La5O2NS4 (space group C2/m), (201) surface, outermost layer S, subsurface N; r²SCAN; ESS − EV (filled surface states): 0.11 eV; directionally averaged tensile surface stress: 1.2 N/m
Sr2ZrO4 (space group Pbam), (101) surface, outermost layer O, subsurface O and Sr; r²SCAN; ESS − EV (filled surface states): 0.26 eV; lowest empty surface level below the bottom of the conduction band: 0.46 eV; directionally averaged tensile surface stress: 0.0 N/m